CsH2N in Cm, biaxially strained by +1% in the (100) plane / r2SCAN / lowest optical phonon frequency at Γ (imaginary shown as negative) 58.83 1/cm / average ε_∞ 2.665 / orientationally averaged refractive index in the long-wavelength limit 1.632
Sc3HfSi8 in Pmm2 / r2SCAN / hafnium electric field gradient (V_zz) 2.78 ×10²¹ V/m² / asymmetry parameter of the electric field gradient at Hf 0.58 / absolute value of the nuclear quadrupole coupling constant of hafnium 227 MHz / highest pure quadrupole resonance frequency of hafnium 46.9 MHz
Sr2PtAu3 in Pmm2 / r2SCAN / C44 13.4 GPa / C55 19.9 GPa / C66 23.2 GPa
Cu2MgSiSe2S2 in Fmm2, electrons / HSE06 + SOC / peak thermoelectric power factor per relaxation time at 300 K for a thermopower magnitude of 100 μV/K or more 1.9 ×10¹⁰ W/(m K² s) / peak thermoelectric power factor per relaxation time at 600 K for a thermopower magnitude of 100 μV/K or more 5.4 ×10¹⁰ W/(m K² s)
chalcopyrite-type zinc silicon diphosphide / r2SCAN / mean force-constant self-term for Zn 119 N/m / mean force-constant self-term for Si 247 N/m / mean force-constant self-term for P 212 N/m
titanium ditelluride contact to monolayer WSSe (Se side down) / r²SCAN+rVV10 / unrelaxed W_sep 0.276 J m-2 / interlayer spacing at the contact 3.65 angstrom / contact work function 5.03 eV / ΔE_vac on adding the sheet 0.595 eV
In7P5Sb2 in Cm, Zn_{In} center (site 6 of 7), substituted fraction x = 1/21 / LDA (remark: doubtful) / total spin moment m_s of the cell 0.000 μB / maximum site-projected spin moment 0.000 μB
Sm-123 (Ba2SmCu3O7) in Pmmm / r2SCAN / B_0 127 GPa